First-principles data

With MACE-MPA-0 (machine-learned potential), we obtain for monoclinic InGa₂AlS₆ (Cm, #8) a unit-cell volume of 414.4 Å³, a number of formula units Z of 2 and a volume per atom of 20.72 Å³.
Calculations on tetragonal CuAl₃As₂S₂ (P4̄m2, #115) with LDA yield a unit cell volume of 159.1 Å³ and a number of formula units Z of 1.